Computed values

Cu$_3$TaS$_4$ (space group #31) | r2SCAN meta-GGA | energy above hull 64 meV/atom | cohesive energy 4.59 eV/atom | density 5.53 g/cm³ | formation energy with spin-orbit coupling -0.656 eV/atom